DFT results

According to r2SCAN meta-GGA, ordered Ga₀.₂Al₀.₈As (I4̄m2, no. 119) has a hole conductivity effective mass (directional harmonic mean) of 0.241 m₀, a GH of 45.36 GPa, an E_VRH of 113.4 GPa, a ν (Hill average) of 0.250 and a Vickers hardness predicted by an empirical model of 6.849 GPa.